Simulation summary

tetragonal K2AlF5 in P4/mmm, #123
functional: DFT (PBEsol)
unit cell volume: 129.5 Å³
number of atoms in the cell: 8

rhombohedral Sn2Se3 in R-3m, #166
functional: optB88-vdW
unit cell volume (hexagonal axes): 400.0 Å³
number of formula units Z: 3

In2Ga3AlAs6 in Cm
functional: DFT (PBEsol)
unit cell volume (Z = 2): 586.8 Å³

tetragonal RbNaPo in P4/nmm, #129
functional: mBEEF
unit cell volume (Z = 2): 240.6 Å³